Computed values

At the r²SCAN+rVV10 level, C18H4F10O6 (Aea2) shows a formation enthalpy of -0.7 eV/atom.

At the r2SCAN level, K2Zr(OH)6 (R-3) shows an electric field gradient V$_{zz}$ at H of 3.50 ×10²¹ V/m², a η$_Q$(H) of 0.01, a magnitude of the H quadrupole coupling constant of 0.242 MHz and a highest NQR transition frequency for H of 0.182 MHz.

According to r²SCAN+rVV10, fcc Cu(111)/rhombohedral Bi$_2$GeTe$_4$(0001) has a minimum distance across the interface d$_{min}$ of 2.69 Å and an interfacial dipole shift of 0.655 eV.

According to HSE06+D3, a 2D sheet of Br$_6$Mg$_2$Ni (#12) (2 layers) has a surface IP of 7.8 eV.